crystal	symmetry	method	remark	cross-section at the first peak of the P K edge by the Bethe-Salpeter equation [Mb]
K₂Na₃SiP₃	Pnma, #62	the Bethe-Salpeter equation for an X-ray absorption spectrum (on r2SCAN's bands)	at one of P's 3 sites	0.16